DFT results

According to r2SCAN+rVV10, the Ti2InN(0001) (P63/mmc)/SrMg2Bi2(0001) (P-3m1) interface (remark: this method failed a lab check: work of separation) has an interface separation energy of 2.05 J m-2. According to r2SCAN+rVV10, the Ba3As2O8(0001) (R-3m)/Pd3P2S8(0001) (P-3m1) interface has an interface separation energy of 0.15 J m-2, a shortest interfacial contact distance of 2.88 Å and an interfacial dipole energy of -0.45 eV.